- CuNiPdHf (space group Pmmm, no. 47): PET-OMat-S (machine-learned potential) B0 161 GPa